First-principles data

- Ir7MnN16 (P1, No. 1): r2SCAN magnetic moment 0.00 μB/formula unit
- C4H14I2CoN2O6 (P21/c, No. 14): r2SCAN (remark: another spin order may be lower) magnetic moment 3.00 μB/formula unit
- HfMn (P-6m2): PBE magnetic moment 0.00 μB/formula unit
- AlGa3Au2 (P4/mmm, No. 123): r2SCAN magnetic moment 0.00 μB/formula unit
- AlFeCo2 (P4/mmm, No. 123): r2SCAN+rVV10 magnetic moment 5.00 μB/formula unit
- Mn2OCl2 (Fddd, No. 70): r2SCAN+U+rVV10 magnetic moment 0.00 μB/formula unit
- NiTeO4 (Pnc2): r2SCAN+U magnetic moment 0.00 μB/formula unit
- MoCuSr3O6 (C2/c, No. 15): HSE06 (remark: another spin order may be lower) magnetic moment 1.00 μB/formula unit
- ZrMgLi6O6 (R3, No. 146): r2SCAN magnetic moment 0.00 μB/formula unit
- BiAlRu3Y (P-6m2, No. 187): MGGAC (remark: another spin order may be lower) magnetic moment 1.5 μB/formula unit
- CuPt2Co4 (R-3m, No. 166): PBEsol (remark: another spin order may be lower) magnetic moment 7.44 μB/formula unit
- Sb8Te9 (R-3m, No. 166): r2SCAN+D4 magnetic moment 0.00 μB/formula unit
- ZnNi15Ti4 (P4/mmm, No. 123): r2SCAN magnetic moment 1.08 μB/formula unit
- fluorite NpO2: HLE16 magnetic moment 3.0 μB/formula unit
- VRuAsO6 (P42nm, No. 102): r2SCAN magnetic moment 0.00 μB/formula unit
- Fe2AlB2 (Cmmm): PBE magnetic moment 2.64 μB/formula unit